Crystal & Space group & Method & Result \\
\hline
P-3m1 CaMg2As2(10-11) on Fm-3m LiH(100) & - & r2SCAN+rVV10 & W_sep 0.461 J m⁻²; minimum interfacial distance 1.98 Å; interfacial dipole energy 0.597 eV \\
Tl2Cu2PuSe4 & C2/m & r2SCAN+rVV10 & total DOS at the Fermi energy calculated with SOC 0.34 per eV per atom \\